When Ti$_3$Se$_4$ (space group P6$_3$/m, no. 176) is calculated with DFT (PBEsol), the net moment per formula unit is 0.00 μB.
We ran r2SCAN+rVV10 on Pd$_2$NbYSe$_5$ (space group P4/mmm, no. 123) and found that its net moment per formula unit is 0.00 μB.
When VPd3 (space group P63/mmc) is calculated with DFT (PBEsol) (remark: other calculations of this phase find no net moment), the net moment per formula unit is 1.04 μB.
When Y$_4$CI$_5$ (space group C2/m, no. 12) is calculated with optB86b-vdW, the net moment per formula unit is 0.00 μB.
We ran DFT (PBEsol) on FeMnAs$_4$ (space group P2/m, no. 10) (remark: other calculations of this phase find no net moment) and found that its net moment per formula unit is 1.00 μB.
When α-WLa$_2$O$_6$ is calculated with HSE06 hybrid DFT, the net moment per formula unit is 0.00 μB.
We ran r2SCAN+U on Mn$_5$Si$_4$O$_{14}$ (space group P-1, no. 2) and found that its net moment per formula unit is 0.00 μB.
We ran r2SCAN+rVV10 on LiCs$_2$Cl$_3$ (space group Cmcm, no. 63) and found that its net moment per formula unit is 0.00 μB.
When AlRuBi$_2$O$_6$ (space group P4/mmm, no. 123) is calculated with DFT (PBEsol) (remark: another spin order may be lower), the net moment per formula unit is 0.78 μB.
We ran r2SCAN meta-GGA on Ta$_5$CN$_4$ (space group R-3m, no. 166) and found that its net moment per formula unit is 0.00 μB.
When InI (space group Cmcm, no. 63) is calculated with r2SCAN+rVV10, the net moment per formula unit is 0.00 μB.
We ran r2SCAN+rVV10 on CuC$_3$N$_3$H$_4$Cl (space group P-1, no. 2) and found that its net moment per formula unit is 0.00 μB.